DFT results

r²SCAN+rVV10 with HSE06 band edges gives CoAl(110) on AlF3(01−12) (rhombohedral trifluoride structure) an electron injection barrier of 2.25 eV. r²SCAN shifted to the HSE06 gap gives Ba2ScO3F in I4mm an ordinary-ray index of refraction at a wavelength of 589 nm of 1.91 and a RI at 589 nm (along c) of 1.92. GGA-PBEsol gives the (001) surface of ScTi5Co6 in Immm (6.3 Å film) (remark: doubtful) an electronic DOS in a window of about ±0.2 eV centered on the Fermi energy of 0.820 states/eV per atom. Boltzmann equation in PET-MAD, on a structure that the potential relaxed and DFT didn't gives ordered Co₂Sn₃Te₁.₅S₁.₅ in R-3 (temperature: 300) a MLIP-BTE ⟨κ_lat⟩ at 300 K of 1.33 W m-1 K-1, a lattice thermal conductivity along the most conductive direction at 300 K from the Boltzmann transport equation with a machine-learned potential of 1.44 W m-1 K-1, a lowest directional lattice thermal conductivity at 300 K from the Boltzmann transport equation with a machine-learning interatomic potential of 1.28 W m-1 K-1, a MLIP-based Boltzmann-transport lattice thermal conductivity anisotropy (highest/lowest direction) at 300 K of 1.12, a κL,avg (300 K, isotopically pure, BTE, MLIP) of 1.35 W m-1 K-1 and a mean relative phonon linewidth at 300 K (BTE, machine-learning potential) of 1.74 %. r²SCAN with HSE06 band edges gives Si on Ga's site in MgGa2SiAs4 in I-42m a (+/0) donor level above the valence band of 1.54 eV and a (+/0) donor level below the conduction band of 0.01 eV. r2SCAN meta-GGA predicts that MnBeB3 in Cm has a formation energy from the elements of -0.16 eV atom⁻¹. r2SCAN meta-GGA predicts that LaSbF8 in P21/m has a phonon free energy at 50 K of 52 meV/atom, a phonon free energy at 100 K of 48 meV/atom, a phonon free energy at 200 K of 34 meV/atom, a phonon free energy at 298 K of 10 meV/atom, a phonon free energy at 600 K of -100 meV/atom and a phonon free energy at 1000 K of -303 meV/atom. HSE06 hybrid DFT gives the point defect Nb(Ti) in CaHfTi₂O₇ in P-1 (site 2i at 0.13 0.88 0.25) a (+/0) donor level above the valence band of 3.81 eV, a (+/0) donor level below the conduction band of 0.82 eV, a (0/−) acceptor level above the valence band of 4.30 eV and a (0/−) acceptor level below the conduction band of 0.33 eV. HSE06 hybrid DFT predicts that TiRhNiAl in F-43m has a calculated band gap of 0.00 eV. r2SCAN meta-GGA gives Y₂RhIrIn₄ in Amm2 a plasma frequency ωp of 4.12 eV, a root mean square (RMS) electron velocity on the Fermi surface of 5.05 ×10⁵ m/s, a product of electrical resistivity ρ and carrier mean free path λ of 15.7 ×10⁻¹⁶ Ω m², a minimum plasma frequency of 3.89 eV, a largest principal plasma frequency of 4.30 eV and a resistivity × MFP along the best axis of 15.0 ×10⁻¹⁶ Ω m². r²SCAN with HSE06 band edges predicts that a MoIr contact on GaN(0001) (remark: this method failed its lab check) has an electron injection barrier of 1.60 eV and a hole injection barrier of 1.55 eV. HSE06 hybrid DFT predicts that InBO₂ in P4₁ has a calculated direct band gap of 2.13 eV and a calculated energy gap including spin-orbit interaction of 2.01 eV. r2SCAN meta-GGA predicts that Mn2NiSn3 in Cmmm has a cell volume per atom of 19.5 Å³ per atom. r²SCAN with spin–orbit coupling predicts that PdGa in P213 (remark: The undoped crystal's own electrons and holes change the coefficient by 10 μV/K or more up to 10²¹ per cm³ at 300 K, up to 10²¹ at 600 K and up to 10²¹ at 900 K, and the second set's often at heavier doping and lower temperature too. Those values hang on the overlap, and on giving electrons and holes the same relaxation time. HSE06 gives these bands no gap) has an intrinsic conductivity normalised by the relaxation time τ at 300 K of 430 ×10¹⁸ per Ω m s, an intrinsic conductivity normalised by the relaxation time τ at 600 K of 440 ×10¹⁸ per Ω m s and an intrinsic conductivity normalised by the relaxation time τ at 900 K of 440 ×10¹⁸ per Ω m s. r²SCAN+U predicts that Fe₂Te₄O₁₁ in P2₁/c has a largest spin magnetic moment in an atom-centered sphere of 3.96 Bohr magnetons and an altermagnetic stabilisation energy, min E_other − min EAM of -5.5 meV per magnetic atom. r2SCAN meta-GGA predicts that the (100) surface of Ba2Ca2Ni3C5 in C2/m (ending in Ca over C) has a surface energy of 0.85 J/m^2. r²SCAN0 gives ordered In₀.₈Ga₀.₂P in I-4 (on the lattice of In4GaAs5) a calculated direct band gap of 1.749 eV. In the lab, unstrained In0.8Ga0.2P (alloy, F-43m) shows a band gap of 1.54 eV (single crystal, 300 K, direct, absorption). r2SCAN meta-GGA predicts that ScRuCu2 in P4/mmm has a stiffness coefficient c11 of 177 GPa, a stiffness coefficient c12 of 144 GPa, a stiffness coefficient c13 of 125 GPa, a stiffness coefficient c33 of 199 GPa, a stiffness coefficient c44 of 97.8 GPa and a stiffness coefficient c66 of 64.0 GPa. r²SCAN+rVV10 shifted to the HSE06 gap gives ordered Cs₁.₅K₀.₅AuSb in Pm a calculated energy difference ΔE (absorption onset minus band gap) of 0.12 eV, a photon energy at which the direct absorption coefficient reaches 10 μm⁻¹ of 2.16 eV, a direct optical absorption coefficient α at λ = 589 nm of 6.8 per μm and a η_max of an ideal 0.5 μm thick solar cell (direct transitions only) of 26.4 %. r²SCAN+U gives Bi₂ZnCoO₆ in R3 an E_hull of 114 meV/atom, a crystallographic density Dx of 8.92 g/cm^3 and a formation energy with SOC of -1.176 eV atom⁻¹. r²SCAN+U predicts that NaCoRuCl₆ in C2 has an average cobalt spin moment with its induced spin polarisation included of 3 Bohr magnetons and an average ruthenium spin moment with its induced spin polarisation included of 1 Bohr magnetons. r²SCAN with HSE06 band edges predicts that the point defect v(Zn) in brannerite-type zinc metavanadate in C2/m has an unpaired-electron count n_unp at a net charge of +4 of 0.00, an unpaired-electron count n_unp at a net charge of +3 of 1, an unpaired-electron count n_unp at a net charge of +2 of 2 and an unpaired-electron count n_unp at a net charge of -2 of 0.00. r²SCAN+rVV10 predicts that C₁₉H₃Cl₉N₂S₂ in P-1 has an E_hull of 239 meV/atom, an E_coh per atom of 5.13 eV atom⁻¹ and a crystallographic density Dx of 2.02 g/cm^3. HSE06 with spin–orbit coupling gives electron transport in tetragonal cesium bifluoride a 300 K Seebeck coefficient when doped to 1e+18 carriers per cubic centimeter of -407 μV K⁻¹, a 300 K Seebeck coefficient when doped to 1e+19 carriers per cubic centimeter of -216 μV K⁻¹ and a 300 K Seebeck coefficient when doped to 1e+20 carriers per cubic centimeter of -70 μV K⁻¹.